Calculated properties

Q: What does DFT-r2SCAN give for ordered NiGe0.25Si0.75 (P21/m)?
A: The percent a-axis strain at 1% volumetric strain is 0.28, the percentage b-axis strain at 1% volumetric strain is 0.27 and the Δc/c (%) per 1% ΔV/V is 0.44.

Task: estimate the DFT-r2SCAN result for bismuth indate (BiInO3) (Pnma).
Answer: percent a-axis strain at 1% volumetric strain 0.28, percentage b-axis strain at 1% volumetric strain 0.39 and Δc/c (%) per 1% ΔV/V 0.33

Q: What does DFT-r2SCAN give for AlB2-type magnesium diboride (remark: In frozen waves, with the same functional and other k-points, the mode nearest to the one at 526 cm⁻¹ lies at 547, so that frequency is doubtful)?
A: The percent a-axis strain at 1% volumetric strain is 0.27 and the Δc/c (%) per 1% ΔV/V is 0.47.

Task: estimate the r2SCAN+rVV10 result for ScInS3 (Cmc21).
Answer: percent a-axis strain at 1% volumetric strain 0.15, percentage b-axis strain at 1% volumetric strain 0.70 and Δc/c (%) per 1% ΔV/V 0.16

Q: What does r2SCAN+rVV10 give for Ag2InAlSe4 (I-4)?
A: The percent a-axis strain at 1% volumetric strain is 0.28 and the Δc/c (%) per 1% ΔV/V is 0.44.

Task: estimate the DFT-r2SCAN result for monoclinic Nb6C5 (C2/m).
Answer: percent a-axis strain at 1% volumetric strain 0.35, percentage b-axis strain at 1% volumetric strain 0.33 and Δc/c (%) per 1% ΔV/V 0.33

Task: estimate the DFT-r2SCAN result for BaPtAs2 (Cmcm).
Answer: percent a-axis strain at 1% volumetric strain 0.35, percentage b-axis strain at 1% volumetric strain 0.35 and Δc/c (%) per 1% ΔV/V 0.30

Task: estimate the DFT-r2SCAN result for Ba4Zr3O10 (I4/mmm).
Answer: percent a-axis strain at 1% volumetric strain 0.31 and Δc/c (%) per 1% ΔV/V 0.37

Q: What does DFT-r2SCAN give for CuRu2(P2O7)2 (P-1)?
A: The percent a-axis strain at 1% volumetric strain is 0.36, the percentage b-axis strain at 1% volumetric strain is 0.05 and the Δc/c (%) per 1% ΔV/V is 0.42.

Q: What does r2SCAN+rVV10 give for InSiTe3 (P-31m)?
A: The percent a-axis strain at 1% volumetric strain is 0.15 and the Δc/c (%) per 1% ΔV/V is 0.71.

Task: estimate the DFT-r2SCAN result for tungsten trioxide (WO3) (Pnma).
Answer: percent a-axis strain at 1% volumetric strain 0.23, percentage b-axis strain at 1% volumetric strain 0.30 and Δc/c (%) per 1% ΔV/V 0.48

Q: What does r2SCAN+U give for AgNiIrF6 (P-31c)?
A: The percent a-axis strain at 1% volumetric strain is 0.06 and the Δc/c (%) per 1% ΔV/V is 0.88.

Task: estimate the DFT-r2SCAN result for YMg2Cu9 (P63/mmc).
Answer: percent a-axis strain at 1% volumetric strain 0.34 and Δc/c (%) per 1% ΔV/V 0.32

Q: What does r2SCAN+rVV10 give for Ge2SeS (Pmc21)?
A: The percent a-axis strain at 1% volumetric strain is 0.00, the percentage b-axis strain at 1% volumetric strain is 0.55 and the Δc/c (%) per 1% ΔV/V is 0.45.

Q: What does DFT-r2SCAN give for indium(I) tetrafluoroborate (InBF4) (Pnma)?
A: The percent a-axis strain at 1% volumetric strain is 0.17, the percentage b-axis strain at 1% volumetric strain is 0.34 and the Δc/c (%) per 1% ΔV/V is 0.49.

Task: estimate the DFT-r2SCAN result for η-MgZn2 (P63/mmc).
Answer: percent a-axis strain at 1% volumetric strain 0.33 and Δc/c (%) per 1% ΔV/V 0.34

Task: estimate the r2SCAN+U result for Ni3(O2)4 (R-3).
Answer: percent a-axis strain at 1% volumetric strain 0.30 and Δc/c (%) per 1% ΔV/V 0.40

Task: estimate the DFT-r2SCAN result for ordered Hf0.5Ti0.5N (I41/amd).
Answer: percent a-axis strain at 1% volumetric strain 0.33 and Δc/c (%) per 1% ΔV/V 0.34